Calculated properties

| Crystal | Symmetry | System | Functional | Remark | Result |
|---|---|---|---|---|---|
| CeSbTe | P4/nmm, tetragonal | - | r2SCAN+rVV10 | - | C11 112 GPa; C12 52.6 GPa; C13 28.5 GPa; C33 97.4 GPa; C44 30.6 GPa; C66 64.4 GPa |
| SnSrO₃ | Imma, orthorhombic | Hᵢ | DD-RSH-CAM | The perfect crystal gains by a distortion that a defect or a carrier set off in another calculation, so it is probably unstable at 0 K, and these numbers are for the undistorted form | E(+/0) - E_VBM 4.79 eV; E_CBM - E(+/0) 0.02 eV |
| AlGa₆Ca₂ | P-3m1, trigonal | - | r²SCAN | - | bulk resistivity times mean free path along the axis where the product is largest 30.9 ×10⁻¹⁶ Ω m² |
| WPd2 | Immm | +1% biaxial strain in the (001) plane | r2SCAN-L | - | volume per atom 15.3 Å³/atom |
| AlLi₃N₂ | Ia-3, cubic | Fe_Li | r2SCAN with HSE06 band edges | - | free-to-bound emission linewidth at room temperature (electron capture in charge state +2) 0.60 eV |
| hexagonal Mg₃BN₃(10-10) with a hexagonal YGa₂(11-20) overlayer | - | - | r2SCAN+rVV10 | this method failed a lab check: work of separation | work of interfacial separation 1.21 J/m^2 |
| PtCoO₄ | Fdd2, orthorhombic | - | r2SCAN+U | - | heat of formation -0.84 eV atom⁻¹ |
| Hf2Co21B6 | Fm-3m | - | r²SCAN | - | ħω_p 2.85 eV; root-mean-square Fermi velocity 1.84 ×10⁵ m/s; ρ0 × λ 16.2 ×10⁻¹⁶ Ω m²; current spin polarization 69 % |